Calculated properties

tetragonal Ge2 Ta1 Ti2 (space group P4/mbm, tetragonal) (element: Ge) was studied in PBEsol, harmonic, where its ratio of upper to lower edge frequency of the lowest phonon band gap (PBEsol, 1 if no gap) equals 1, its harmonic ZPVE at the GGA-PBEsol level equals 38.4 meV/atom, its vibrational contribution to the entropy at T = 298 K from DFT-PBEsol equals 140.5 J/(mol K), its mean vibration frequency ⟨ω⟩ of germanium atoms with the PBEsol functional equals 209 cm-1, its average force constant of the Ge atoms from DFT-PBEsol equals 206 N/m and its DFT-PBEsol per-axis ⟨u²⟩^(1/2) of Ge at T = 0 K equals 0.0354 angstrom.